First-principles data

crystal & space group & method & result \\
\hline
La2GeBr2 & R-3m & r2SCAN+D4 & unit cell volume (hexagonal axes) 510.0 Å³; number of formula units Z 3; volume per atom 34.00 Å³ \\
Zr3CN2 & #11 & PBEsol & cell volume V 145.7 Å³; number of formula units Z 2 \\
Al2TiLaO6 & #123 & SevenNet-l3i5 (machine-learned potential) & unit cell volume (10 atoms) 101.8 Å³ \\
ZrNi2Si2 & I4/mmm & PBEsol & unit cell volume (Z = 2) 134.1 Å³; volume per atom 13.41 Å³ \\